DFT results

TbO(NO3) in Aem2, No. 39 | r2SCAN+rVV10 | unit cell volume 288.7 Å³ | number of formula units Z 4
LiLa4AlO8 in Cmmm, No. 65 | HSE06 | volume of the conventional unit cell 359.2 Å³ | number of atoms in the cell 28 | volume per atom 12.83 Å³
LiYbSi in P-6m2, No. 187 | r²SCAN | unit cell volume (Z = 3) 184.0 Å³ | volume per atom 20.45 Å³
P4O7 in P21/c, No. 14 | r2SCAN+rVV10 | cell volume V (Z = 4) 609.0 Å³ | volume per atom 13.84 Å³
Ac2HfN2Te2 in I4/mmm | PBEsol | conventional cell volume (14 atoms) 321.9 Å³ | volume per atom 22.99 Å³
Ga3VO6 in C2/m, No. 12 | r2SCAN+U | cell volume V 205.8 Å³ | number of atoms in the cell 20
Sn12Ge12O47S in Amm2 | B3LYP | conventional cell volume 1600 Å³ | number of formula units Z 2 | volume per atom 11.11 Å³
Mg4Ag3Ge in R-3m, No. 166 | r²SCAN | unit cell volume (hexagonal axes) 437.8 Å³ | number of formula units Z 3